We ran r²SCAN+rVV10 with HSE06 band edges on rhombohedral NaInSe₂(101̄4) grown on cubic Cu₃TaSe₄(100) and found that its valence-band offset (NaInSe₂ minus Cu₃TaSe₄) is -0.20 eV and its conduction-band offset (NaInSe₂ minus Cu₃TaSe₄) is -0.81 eV.
We ran r²SCAN+rVV10 with HSE06 band edges on tetragonal Ba₂PbO₄(001) grown on tetragonal BiOCl(001) and found that its valence-band offset (Ba₂PbO₄ minus BiOCl) is 2.75 eV and its conduction-band offset (Ba₂PbO₄ minus BiOCl) is 1.79 eV.
When cubic NaCl(100) grown on orthorhombic SrZrO₃(001), lattice match 3 is calculated with r²SCAN+rVV10 with HSE06 band edges, the valence-band offset (NaCl minus SrZrO₃) is -1.73 eV and the conduction-band offset (NaCl minus SrZrO₃) is -0.343 eV.
When monoclinic Cu₂SiSe₃(010) grown on rhombohedral RbDyO₂(101̄4) is calculated with r²SCAN+rVV10 with HSE06 band edges (remark: 4f levels left out), the valence-band offset (Cu₂SiSe₃ minus RbDyO₂) is 1.80 eV and the conduction-band offset (Cu₂SiSe₃ minus RbDyO₂) is -1.82 eV.
We ran r²SCAN+rVV10 with HSE06 band edges on C2/m Y2Si2O7(110) on R-3c Al6Ge5(11-20) and found that its valence-band offset (Y₂Si₂O₇ minus Al₆Ge₅) is -4.69 eV and its conduction-band offset (Y₂Si₂O₇ minus Al₆Ge₅) is 1.12 eV.
When tetragonal AlInAs₂(001) [zincblende (100)] grown on tetragonal CdSnP₂(100), lattice match 3 is calculated with r²SCAN+rVV10 with dielectric-dependent hybrid r²SCAN band edges (remark: not checked against measurements), the valence-band offset (AlInAs₂ minus CdSnP₂) is 0.11 eV and the conduction-band offset (AlInAs₂ minus CdSnP₂) is 0.41 eV.
When cubic CdTe(110) grown on tetragonal ZnGeP₂(110) is calculated with r²SCAN+rVV10 with HSE06 band edges, the valence-band offset (CdTe minus ZnGeP₂) is -0.374 eV and the conduction-band offset (CdTe minus ZnGeP₂) is -0.950 eV.
We ran r²SCAN+rVV10 with HSE06 band edges on tetragonal AgInTe₂(001) grown on tetragonal Ga₂Te₅(101) and found that its valence-band offset (AgInTe₂ minus Ga₂Te₅) is 0.23 eV and its conduction-band offset (AgInTe₂ minus Ga₂Te₅) is -0.47 eV.
We ran r²SCAN+rVV10 with HSE06 band edges on cubic MgAl₂O₄(111) grown on rhombohedral ZrCl₂(0001) and found that its valence-band offset (MgAl₂O₄ minus ZrCl₂) is -0.90 eV and its conduction-band offset (MgAl₂O₄ minus ZrCl₂) is 5.00 eV.
We ran r²SCAN+rVV10 with HSE06 band edges on cubic AlAs(110) grown on cubic HoNiSb(110) (remark: 4f levels left out) and found that its valence-band offset (AlAs minus HoNiSb) is -0.77 eV and its conduction-band offset (AlAs minus HoNiSb) is 0.79 eV.
We ran r²SCAN+rVV10 with dielectric-dependent hybrid r²SCAN band edges on cubic AlP(110) grown on cubic CuCl(110) (remark: this method missed its lab check) and found that its valence-band offset (AlP minus CuCl) is 0.47 eV and its conduction-band offset (AlP minus CuCl) is -0.02 eV.
We ran r²SCAN+rVV10 with HSE06 band edges on P213 OsSi(110) on Pm-3m PbTiO3(110) and found that its valence-band offset (OsSi minus PbTiO₃) is 2.49 eV and its conduction-band offset (OsSi minus PbTiO₃) is 0.582 eV.
We ran r²SCAN+rVV10 with HSE06 band edges on Fm-3m RbBr(100) on R-3m Ba3P2O8(0001) and found that its valence-band offset (RbBr minus Ba₃P₂O₈) is -0.163 eV and its conduction-band offset (RbBr minus Ba₃P₂O₈) is -1.86 eV.
When cubic KCl(100) grown on cubic NbRuSb(100) is calculated with r²SCAN+rVV10 with HSE06 band edges, the valence-band offset (KCl minus NbRuSb) is -4.60 eV and the conduction-band offset (KCl minus NbRuSb) is 1.00 eV.
When cubic Cu₃VSe₄(110) grown on hexagonal WS₂(0001) is calculated with r²SCAN+rVV10 with HSE06 band edges, the valence-band offset (Cu₃VSe₄ minus WS₂) is 0.772 eV and the conduction-band offset (Cu₃VSe₄ minus WS₂) is 0.965 eV.
We ran r²SCAN+rVV10 with HSE06 band edges on tetragonal CuAlTe₂(001) grown on tetragonal SrTiN₂(001) and found that its valence-band offset (CuAlTe₂ minus SrTiN₂) is -0.472 eV and its conduction-band offset (CuAlTe₂ minus SrTiN₂) is -0.278 eV.
When cubic MgTe₂(100) grown on cubic KHgF₃(100) is calculated with r²SCAN+rVV10 with HSE06 band edges, the valence-band offset (MgTe₂ minus KHgF₃) is 1.90 eV and the conduction-band offset (MgTe₂ minus KHgF₃) is 1.47 eV.
We ran r²SCAN+rVV10 with HSE06 band edges on cubic Si(100) grown on monoclinic La₂Si₂O₇(011), lattice match 2 and found that its valence-band offset (Si minus La₂Si₂O₇) is 2.72 eV and its conduction-band offset (Si minus La₂Si₂O₇) is -3.11 eV.
When monoclinic Ca₃WO₆(001) grown on cubic AlP(110) is calculated with r²SCAN+rVV10 with HSE06 band edges, the valence-band offset (Ca₃WO₆ minus AlP) is -2.16 eV and the conduction-band offset (Ca₃WO₆ minus AlP) is 0.20 eV.
When Fm-3m NaF(100) on P6322 CaTa4O11(10-12) is calculated with r²SCAN+rVV10 with HSE06 band edges, the valence-band offset (NaF minus CaTa₄O₁₁) is -2.11 eV and the conduction-band offset (NaF minus CaTa₄O₁₁) is 1.78 eV.
When cubic BN(100) grown on orthorhombic PdS₂(001) is calculated with r²SCAN+rVV10 with HSE06 band edges, the valence-band offset (BN minus PdS₂) is -0.79 eV and the conduction-band offset (BN minus PdS₂) is 4.09 eV.
We ran r²SCAN+rVV10 with HSE06 band edges on orthorhombic PdSe₂(001) grown on cubic GeTe(100) and found that its valence-band offset (PdSe₂ minus GeTe) is -0.405 eV.
We ran HSE06 hybrid DFT on tetragonal InGaP₂(112) [zincblende (110)] grown on cubic BeTe(110) (remark: not checked against measurements) and found that its valence-band offset (InGaP₂ minus BeTe) is -0.22 eV and its conduction-band offset (InGaP₂ minus BeTe) is -0.81 eV.
We ran HSE06 hybrid DFT on I-42d ZnSnAs2(100) on P-4m2 InGaP2(001) [zincblende (100)], fit 4 (remark: not checked against measurements) and found that its valence-band offset (ZnSnAs₂ minus InGaP₂) is 0.48 eV and its conduction-band offset (ZnSnAs₂ minus InGaP₂) is -0.66 eV.